crystal; symmetry; functional; remark; result
ZnIn2Te2Se2; C2, no. 5; r2SCAN; -; net moment 0.00 μB/formula unit
ZrNiB4; Cmmm, no. 65; r2SCAN; -; magnetic moment per formula unit 0.00 μB
LaTiTaGe2; I-4m2; r2SCAN; -; total magnetization 0.00 μB per formula unit
Hf5Os4Ir; P4/mmm, no. 123; PBE; -; magnetic moment 0.00 μB/formula unit
MnCoPtGa; F-43m; r2SCAN; -; net moment per formula unit 5.11 μB
CsK2CeBr6; P21/c, no. 14; r²SCAN+U; -; total spin moment per formula unit 1.0 μB
NiP2O6; P-31m, no. 162; WC; not the ground state; net magnetic moment per f.u. 2.00 μB
C6H9ClCuN2O4; P-1, no. 2; r²SCAN+rVV10; -; net magnetic moment 0.00 μB per formula unit
Fe6Ga2B; Fm-3m, no. 225; r2SCAN; -; magnetic moment 14.70 μB/formula unit
Ni2GaAlSn; P3m1, no. 156; PBE; -; magnetic moment per formula unit 0.00 μB
La4FeNiO8; C2/m, no. 12; HSE06; another spin order may be lower; net moment per formula unit 4.00 μB
AgGaAl4S8; P-42m, no. 111; HSE06; -; magnetic moment 0.00 μB per formula unit